Simulation summary

We ran DFT-PBEsol on LaAuS2 (space group Pnnm) and found that its unit cell volume is 195.7 Å³ and its number of atoms in the cell is 8. We ran DFT (LDA) on AuSi6F5 (space group No. 63) (remark: doubtful: it relaxed to a cell whose proportions differ from the given one's by over 8%) and found that its unit cell volume is 924.7 Å³ and its number of formula units Z is 4. We ran DFT-r2SCAN on Na2CuFe2O6 (space group No. 149) and found that its cell volume V is 121.7 Å³, its number of atoms in the cell is 11 and its volume per atom is 11.06 Å³. We ran LAK on rock-salt GaAs (space group Fm-3m) and found that its volume of the conventional unit cell is 158.0 Å³ and its number of formula units Z is 4. We ran HSE06+D3 on Mg3Be2P2S2 (space group P-3m1) and found that its unit-cell volume is 134.9 Å³ and its number of atoms in the cell is 9. When LaC2 (lanthanum carbide) (space group No. 15) is calculated with DFT-r2SCAN, the conventional cell volume (Z = 4) is 207.3 Å³ and the volume per atom is 17.28 Å³. We ran r²SCAN+D4 on CaCu2In (space group Pmma) and found that its conventional cell volume (8 atoms) is 150.7 Å³. We ran SOGGA on TiSnS4 (space group No. 17) and found that its cell volume is 296.5 Å³, its number of formula units Z is 2 and its volume per atom is 24.71 Å³. We ran SevenNet-l3i5 (machine-learned potential) on L10 NiFe (space group P4/mmm) and found that its unit-cell volume is 22.52 Å³, its number of atoms in the cell is 2 and its volume per atom is 11.26 Å³. We ran DFT-r2SCAN on Mn2Pt2Ni3 (space group No. 65) and found that its cell volume (Z = 2) is 189.5 Å³. When Mg4Ag2Au4InGa (space group No. 10) is calculated with DFT-PBEsol, the unit cell volume is 210.3 Å³ and the number of formula units Z is 1. We ran HSE12s on Sc2SbS (space group R-3m) and found that its unit cell volume (hexagonal axes, Z = 3) is 253.0 Å³ and its volume per atom is 21.08 Å³. We ran DFT-PBEsol on Na8S3 (space group No. 166) and found that its volume of the conventional unit cell (hexagonal axes, Z = 3) is 855.7 Å³. We ran DFT-r2SCAN on PbS (lead sulphide) (space group No. 12) and found that its cell volume is 1593 Å³, its number of atoms in the cell is 56 and its volume per atom is 28.45 Å³. We ran r²SCAN+rVV10 on Ca3CdO4 (space group No. 139) and found that its unit cell volume is 214.6 Å³ and its number of formula units Z is 2. We ran MACE-MPA-0 (machine-learned potential) on Ta3CN2 (space group No. 38) and found that its unit cell volume is 138.1 Å³, its number of atoms in the cell is 12 and its volume per atom is 11.51 Å³. When MnHf2S4 (space group No. 12) is calculated with DFT-r2SCAN, the cell volume (14 atoms) is 268.9 Å³. We ran DFT-r2SCAN on Mg5Cu4Ge (space group P321) and found that its unit cell volume (Z = 3) is 483.0 Å³. When ordered Cd0.2Zn0.8Te (space group No. 119) is calculated with PET-OMAD-S (machine-learned potential), the conventional cell volume (20 atoms) is 583.6 Å³ and the volume per atom is 29.18 Å³. When BaCaZn (space group No. 12) is calculated with DFT-PBEsol, the unit cell volume is 438.7 Å³ and the number of formula units Z is 4. We ran vdW-DF-cx on W18O49 (tungsten violet oxide) (space group No. 10) and found that its volume of the conventional unit cell is 887.1 Å³ and its number of atoms in the cell is 67. When hexagonal iron monogermanide (space group No. 191) is calculated with BEEF-vdW, the cell volume V (6 atoms) is 87.27 Å³. We ran DFT-r2SCAN on PaAl8 (space group No. 139) and found that its conventional cell volume is 318.6 Å³ and its number of formula units Z is 2. We ran CHGNet 0.3.0 (machine-learned potential) on corundum-type indium sesquioxide and found that its cell volume (hexagonal axes, Z = 6) is 397.7 Å³ and its volume per atom is 13.26 Å³.